DFT results

## GeSbAsTe (R3m)
vdW-DF3-opt2 results
density ρ: 6.13 g/cc
E_hull (compound itself excluded from the hull): 28 meV/atom
electronic density of states at the Fermi level N(EF): 0.06 per eV per atom

## ordered Al0.75Ga0.25Te (I-42m)
LDA results
formation energy from the elements: -0.12 eV atom⁻¹

## Ru3Mo (P4/mmm), lattice parameters set to W3Mo values
PBEsol results
magnetic moment: 0.00 μB/atom

## CuAu-ordered GaAlAs2 (P-4m2), +1.6% uniaxial strain along [001]
GFN1-xTB (tight binding) results
strain energy: 0.951 meV/atom
tension-positive uniaxial stress: 0.852 GPa